DFT results

At the r2SCAN+rVV10 level, monoclinic I6 K2 Re1 (#14) shows an AFM ordering temperature (T_N) of 17 K, a magnetic ordering temperature in the mean-field approximation of 31 K, a paramagnetic Curie–Weiss temperature of -78 K, a magnon band width of 9.4 meV, a maximum magnon velocity of 7.9 km/s and a spin-wave velocity along the slowest direction of 1.8 km/s.

At the r2SCAN+rVV10 level, monoclinic C6H6Br2O3 (#15) shows a formation energy per atom of -0.4 eV atom⁻¹.

According to r2SCAN+rVV10, non-crystalline Ga12.4In11.6Sn8.4Zn7.6O60.2 (remark: a learned potential made the glass) has a glass-limit thermal conductivity at room temperature from Cahill's formula of 0.94 W/(m K), a κ_min (Cahill-Pohl, high-T limit) of 1.1 W/(m K), a longitudinal speed of sound of 5.01 km/s and a v_T of 2.58 km/s.

At the DFT-r2SCAN level, FePdPtAu (P4mm) shows a Fe 3d PDOS at E_F (states/eV/Fe atom) of 0.60, a Pd 4d PDOS at E_F (states/eV/Pd atom) of 0.26, a Pt 5d PDOS at E_F (states/eV/Pt atom) of 0.35 and an Au 5d PDOS at E_F (states/eV/Au atom) of 0.14.